DFT results

Formula	Space group	Theory	Volume of the unit cell (Z = 4) [Å³]	Volume per atom [Å³]
NaPtInPb	F-43m, #216	PET-OMAD-S (machine-learned potential)	327.8	20.49